First-principles data

1. Ag3RhF6 (C2/m): HSE06 hybrid DFT high-frequency dielectric constant ε∞ 3.20, optical refractive index 1.79, birefringence Δn 0.056, normal-incidence reflectance below the band gap 0.080, electronic polarisability 13.9 Å³ per formula unit
2. TiPd5Cu4 (P4/mmm): r2SCAN meta-GGA minimum Pd–Cu interatomic distance 2.58 angstrom, minimum Ti–Pd interatomic distance 2.63 angstrom
3. C9H3DyO6 (P4322): r²SCAN+rVV10 volume 19.1 A^3/atom
4. Nd4N2Te3 (Pnma): r²SCAN+rVV10 average partial charge on neodymium by Bader partitioning 1.82 e, average partial charge on nitrogen by Bader partitioning -1.73 e, average partial charge on tellurium by Bader partitioning -1.28 e
5. CaAg3Ga2 (Cmmm), -1% isotropic strain within the (001) plane: HSE06 hybrid DFT DOS within ~0.2 eV of EF 0.262 states/eV per atom, total energy per atom referenced to zero strain 1.700 meV atom⁻¹, half-trace of the in-plane stress tensor (compression negative) -1.421 GPa
6. PdAu7Ag4 (P-1), neutral silver monovacancy (next to 3 Ag and 9 Au), simulation box of 24 atoms: r2SCAN meta-GGA DOS within ~0.4 eV of EF 0.278 states/eV per atom
7. Nb2Ga (I4/mcm): r2SCAN meta-GGA B0 179 GPa
8. Ir(110) [Fm-3m] grown on Pt2Si3(0001) [P63/mmc]: r²SCAN+rVV10 ideal work of separation 5.01 J/m2, minimum interfacial distance 2.33 angstrom, work function difference (Ir minus Pt2Si3) 0.88 eV
9. Zr3Pt3Ge2C (I-4m2): r2SCAN meta-GGA formation energy per atom -0.60 eV/atom
10. Ta2V3Al (R-3m): r2SCAN meta-GGA number of 5d electrons per tantalum atom in filled states 4.1, normalized first moment of the occupied Ta 5d projected density of states about EF -1.60 eV, number of 3d electrons per vanadium atom in filled states 4.0, normalized first moment of the occupied V 3d projected density of states about EF -1.38 eV, number of 3p electrons per aluminum atom in filled states 2.5, normalized first moment of the occupied Al 3p projected density of states about EF -2.84 eV
11. TaRh4Zn3 (P4/mmm), iron at an interstitial site: r2SCAN meta-GGA Fe binding energy (one added atom) -4.80 eV, lattice volume expansion due to a single iron interstitial 20.9 Å3, change in the cell's net magnetic moment due to a single iron interstitial 3.56 μ_B
12. K2Tl2ZnF6 (C2/m): r²SCAN shifted to the HSE06 gap long-wavelength refractive index 1.66, high-frequency dielectric constant ε∞ 2.75, refractive index at 589 nm 1.69, long-wavelength birefringence 0.038, Δn at 589 nm 0.051, Abbe no. 27